DFT results

tetragonal Ca2RuZnO6 in I4/m by PBEsol+SOC → density of states within about 0.2 eV of the Fermi energy 0.376 states/eV per atom, maximum site-projected spin moment 1.258 Bohr magnetons, maximum on-site orbital magnetic moment (absolute value) 0.031 Bohr magnetons